{"compound": "TiW", "space_group": "Pmma", "method": "r²SCAN", "remark": "metallic, and in good metals electrons carry most of the heat", "B/G": 3.08, "vl [km s⁻¹]": 4.70, "transverse acoustic velocity [km s⁻¹]": 2.24, "average sound speed v_avg [km s⁻¹]": 2.52, "Debye characteristic temperature [K]": 296, "minimum lattice thermal conductivity [W/m·K]": 0.80}